I-42m NiSi3P4(101) on P63mc GaN(11-20) was studied in r²SCAN+rVV10 with HSE06 band edges, where its VBM of NiSi3P4 relative to GaN equals 1.83 eV and its CBM of NiSi3P4 relative to GaN equals -0.45 eV.
The (10-10) surface of Nb4VN5 (P63/mmc) was studied in DFT-r2SCAN, where its surface energy per unit area equals 2.67 J m-2.
The (100) surface of rock-salt HoSe (Fm-3m) (ending in HoSe over HoSe) was studied in DFT-r2SCAN, where its surface energy per unit area equals 0.48 J m-2.
BMn2O4 (P21/c) was studied in r²SCAN+U, where its E_f equals -2.31 eV atom⁻¹.
Within r²SCAN+rVV10, NdB6(111) deposited on MoN(11-20) is found to have a work of separation (WoS) of 2.77 J m-2, a shortest film–substrate distance of 1.52 Å and a contact potential of 0.06 eV.
Within r²SCAN+rVV10, FIr4Li5 (P2/m) is found to have a current spin polarisation (positive for majority spin) of 0.00 %, a root mean square Fermi velocity of 4.27 10⁵ m/s, a lowest plasma frequency ωp along any direction of 0.29 eV, an electron mean free path–resistivity product λρ_0 of 18.1 10⁻¹⁶ Ω m², a product of bulk resistivity and mean free path along the most favourable axis of 9.2 10⁻¹⁶ Ω m² and a resistivity times electron mean free path along the axis where the product is largest of 994.2 10⁻¹⁶ Ω m².
Within vdW-DF-cx, the AgAu(001) surface (Pmma) (5.0 Å thin film) (remark: doubtful: it includes the strain energy of another functional's geometry) is found to have a surface energy per unit area of 1.34 J m-2.
Within DFT-r2SCAN, As2MnPd7 (I4/mmm) (remark: metallic, and in good metals electrons carry most of the heat) is found to have a Pugh's ductility index (B/G) of 3.31, a speed of longitudinal sound waves of 4.69 km/s, a speed of sound (transverse waves) of 2.18 km/s, an average sound velocity of 2.45 km/s, a θ_Debye of 290 K and an amorphous limit of the lattice thermal conductivity of 0.79 W/(m·K).
HfPV (Pnma) was studied in DFT-r2SCAN, where its Drude plasma energy ħΩ_p equals 2.80 eV, its r.m.s. Fermi speed equals 3.32 ×10⁵ m/s, its product of electrical resistivity ρ and carrier mean free path λ equals 22.2 ×10⁻¹⁶ Ω m², its lowest plasma frequency ωp equals 2.57 eV, its max. plasma freq. equals 2.92 eV and its ρλ along the most favorable axis equals 20.0 ×10⁻¹⁶ Ω m².
Na2AgYBr6 (R3) was studied in r²SCAN+rVV10, where its distance to the convex hull equals 16 meV/atom, its atomisation energy per atom equals 3.51 eV atom⁻¹ and its ρ_calc equals 4.11 g/cc.
Within r²SCAN+U+rVV10, Cl8Fe2Sb (C2/m) is found to have a Fe–Cl nearest-neighbor distance of 2.17 Å and a Sb–Cl nearest-neighbor distance of 2.61 Å.
MgSe3Zn2 (Cc) was studied in evGW0, where its calculated band gap equals 3.50 eV.
Within r²SCAN+rVV10, a neutral vacancy on the Se sublattice (V_{Se}) in Ag2SSe2Sn (Cmc21) (Se-rich conditions) is found to have an unrelaxed formation energy E_f of 2.01 eV and a change in total magnetization of 0.0 Bohr magnetons.
HgMgTe2 (P-4m2) was studied in DFT-HSE06, where its lowest q = 0 optical phonon frequency ν_opt (minus sign if imaginary) equals 34.75 cm-1.
Within DFT-r2SCAN, Co3Ge (Cmcm) is found to have a total magnetic moment per atom of 1.05 μ_B/atom.
Within DFT-HSE06, Ga vacancy in Ga7AlP8 (F-43m) (site 4a at 0 0 0) (remark: further charges may be stable) is found to have a charge-state transition level (-/2-) referenced to the VBM of 1.04 eV, a charge-state transition level (-/2-) under the CBM of 1.23 eV, a charge-state transition level (2-/3-) referenced to the VBM of 1.27 eV and a charge-state transition level (2-/3-) under the CBM of 1.00 eV.
A 2D form of MoSSe3W was studied in r²SCAN+rVV10 (remark: doubtful), where its electron affinity χ equals 4.07 eV.
Hf2Si2Zn (C2/m) was studied in DFT-r2SCAN, where its unscreened free-electron (Drude) plasma energy equals 2.36 eV, its minimum unscreened ħω_p over polarizations equals 2.09 eV, its lowest plasmon energy equals 18.13 eV, its solar-weighted absorptance of an optically thick sample equals 45 %, its light transmittance τv of a 10 nm layer equals 22 % and its spectral extent of optical hyperbolicity equals 0.00 eV.
CaYAuTe3 (Cmcm) was studied in r²SCAN + spin-orbit coupling, where its energy separation of the spin-split valence bands equals 0.00 meV, its spin-splitting coefficient αVB equals 0.00 eV Å, its conduction-band spin splitting equals 0.00 meV and its spin-splitting strength α in the conduction band equals 0.00 eV Å.
tellurium tetraiodide (I41/amd) was studied in MS2, where its calculated band gap equals 2.04 eV.
Within HSE06 + spin-orbit coupling, free holes in AsPPt (P213) is found to have a max. power factor/τ (T = 300 K) of 25 ×10¹⁰ W/(m K² s), a max. power factor/τ (T = 600 K) of 70 ×10¹⁰ W/(m K² s) and a max. power factor/τ (T = 900 K) of 110 ×10¹⁰ W/(m K² s).
Within DFT-r2SCAN, Ni diffusing interstitially in yttrium oxide (Ia-3) (bixbyite, q = +2, unpaired electrons: 2) is found to have an E_mig for 3D diffusion of 1.17 eV.
Within r²SCAN+rVV10, As3Ge2Si (C2/m) is found to have an avg. Bader vol. (Ge) of 19.2 Å^3, an avg. Bader vol. (Si) of 16.3 Å^3 and an avg. Bader vol. (As) of 28.6 Å^3.
AuGaV (C2/m) was studied in DFT-r2SCAN, where its ρλ figure of merit along the worst transport axis equals 39.0 ×10⁻¹⁶ Ω m².